First-principles data

Li-Mg compound LiMg [P-6m2] by vdW-DF => cell volume 42.97 Å³, number of formula units Z 1, volume per atom 21.48 Å³
Cs₂SrSnCl₆ (cesium strontium tin chloride) [Fm-3m] by PET-MAD-S 1.6 (machine-learned potential) => unit-cell volume 1424 Å³, number of atoms in the cell 40
CaCo4O8 [R-3m] by PET-OMat-S (machine-learned potential) => volume of the conventional unit cell (hexagonal axes, Z = 3) 455.5 Å³, volume per atom 11.68 Å³
Nb₂N₃ (niobium nitride) [P-4m2] by r2SCAN+rVV10 => unit cell volume 51.15 Å³, number of formula units Z 1, volume per atom 10.23 Å³
strontium hexafluoroplumbate [R-3m] by HSE06 => unit cell volume (hexagonal axes) 354.8 Å³, number of atoms in the cell 24
ErZnGe [P63/mmc] by r2SCAN => unit cell volume (6 atoms) 117.5 Å³, volume per atom 19.58 Å³
Pd₆Ge₂S [P-62m] by r2SCAN+rVV10 => unit cell volume (Z = 1) 132.6 Å³
portlandite slaked lime by r2SCANh => unit cell volume (Z = 1) 53.75 Å³
LuO(SeH) [P4/nmm] by r2SCAN+rVV10 => volume of the unit cell 125.6 Å³, number of atoms in the cell 8
wurtzite zinc sulphide [P6₃mc] by r2SCAN => cell volume V (Z = 2) 78.27 Å³
InPbSb [P3m1] by PBEsol => cell volume V 89.53 Å³, number of formula units Z 1, volume per atom 29.84 Å³
Li₂ZrAs₂ (lithium zirconium arsenide) [P-3m1] by r2SCAN => unit cell volume 93.25 Å³, number of atoms in the cell 5
NaMgScWO₆ [R3] by r2SCAN => unit cell volume (hexagonal axes, 30 atoms) 339.6 Å³
CdTe [Cm] by WC => conventional cell volume 413.1 Å³, number of formula units Z 6
W-Co-Ni compound WCo₂Ni [I4/mmm] by r2SCAN+rVV10 => volume of the conventional unit cell 90.53 Å³, number of atoms in the cell 8
AlPSiS [P3m1] by HSE06+D3 => unit-cell volume (Z = 1) 86.12 Å³
Y-Ir-Ga compound YIr₄Ga₆ [I-42m] by PBEsol => cell volume (Z = 2) 389.3 Å³
LiCu₂Ge (lithium copper germanide) [Fm-3m] by r2SCAN => conventional cell volume (16 atoms) 198.6 Å³, volume per atom 12.41 Å³
strontianite (SrCO3) [Pnma] by HSE06 => unit cell volume 262.6 Å³, number of formula units Z 4
TiFeGe₂ (titanium iron germanide) [Pbam] by r2SCAN => unit cell volume (Z = 12) 691.2 Å³
PbCdI4 [P3m1] by PET-OMat-S+D3(BJ) (machine-learned potential) => unit cell volume (6 atoms) 230.2 Å³
Mg₂SnSiN₄ [I-4] by PBEsol => unit cell volume 195.3 Å³, number of formula units Z 2
La4N3 [Pm-3m] by LAK => cell volume 152.1 Å³, number of formula units Z 1, volume per atom 21.73 Å³
YTaS₄ (yttrium tantalum sulfide) [P2/m] by BEEF-vdW => cell volume (Z = 1) 150.4 Å³